Formula  Space group  System  Method  Remark  Result
K₄(H₂P₂O₇)₂·H₂O  C2/c  native H interstitial (Hᵢ), in the growth that favours it most  r2SCAN with HSE06 band edges  -  defect formation energy at mid-gap 1.24 eV
Sr2Au3Ga5  Ibam  neutral Au vacancy, site 4a at 0 0 0.25, Au-rich  DFT-r2SCAN  -  defect formation energy (no ionic relaxation) 1.35 eV
HfFeGe  I4/mmm  -  DFT-r2SCAN  -  electron occupation of the 5d subshell per hafnium atom 3.2; band center ε_5d − E_F of occupied Hf states -2.34 eV; electron occupation of the 3d subshell per iron atom 6.7; band center ε_3d − E_F of occupied Fe states -2.72 eV; electron occupation of the 4s subshell per germanium atom 1.3; band center ε_4s − E_F of occupied Ge states -9.48 eV
Sr₃P₆O₆N₈  P3̄  at 600 K  DFT-r2SCAN  -  median phonon MFP for thermal transport 2.5 nm; median group velocity v_g of the heat carriers 2.5 km/s; median τ of heat-carrying phonons 1.5 ps
Ag₆AsPS₆  R3  at 1 GPa  DFT-PBEsol  -  hole conductivity effective mass (directional harmonic mean) 0.465 m₀
SrPdAl₃  Cmcm  -  DFT-r2SCAN  -  unscreened plasma frequency 3.96 eV; √⟨v_F²⟩ 6.64 ×10⁵ m/s; bulk resistivity × electron mean free path 21.9 ×10⁻¹⁶ Ω m²; minimum unscreened plasma frequency 3.70 eV; plasma frequency along the direction where it is highest 4.14 eV; product of bulk resistivity and mean free path (ρ_0λ) along the optimal axis 20.4 ×10⁻¹⁶ Ω m²
ErCu₄Al₈  I4/mmm  -  DFT-r2SCAN  -  resistivity–mean free path product along the worst axis 18.0 ×10⁻¹⁶ Ω m²
TlBiS2  R-3m  -  PBE+D3  -  E_form -0.47 eV per atom
Sr₂CuO₃  Immm  Pt on the Cu site (PtCu), 1 in 5  optPBE-vdW  -  density of states N(E) averaged over approximately E_F ± 0.4 eV 0.141 states/eV per atom
WTiSi₃C₅  P3m1  -1.6% uniaxial strain along [11-20]  SevenNet-l3i5 (machine-learned potential)  -  strain energy 2.209 meV atom⁻¹; uniaxial stress (+ tensile, − compressive) -3.854 GPa
CuGa3As2Se2  P-4m2  Cu vacancy, in the growth that favours it most  r2SCAN with HSE06 band edges  -  defect formation energy at mid-gap 0.16 eV
Gd8Lu4Al17Si3O45N3  P1  -  r2SCAN+U, at the ground state's structure  -  predicted Ce³⁺ 5d level position below the host CBM 0.39 eV
ScCoGe  P6̄2m  -  DFT-r2SCAN  -  unsigned quadrupole coupling constant (QCC) of Co 56.3 MHz; Co NQR frequency ν_NQR (highest line) 11.3 MHz
Y4PtAl3  Pmm2  -  Meep, on r2SCAN  -  wire-grid PER at 365 nm 18.9 dB; 365 nm transmittance as a wire-grid polarizer 65 %
Zr₆FeCu  I4/mmm  -  DFT-r2SCAN  metallic, and in good metals electrons carry most of the heat  bulk modulus divided by modulus of rigidity 2.31; longitudinal sound velocity 4.91 km/s; shear-wave speed c_s 2.57 km/s; Debye velocity 2.88 km/s; T_D 316 K; minimum phonon thermal conductivity 0.76 W/(m K)
LiMn₂F₆  C2  -  r2SCAN+U  -  energy above hull (E_hull) 73 meV atom⁻¹; ρ_calc 3.54 g/cm3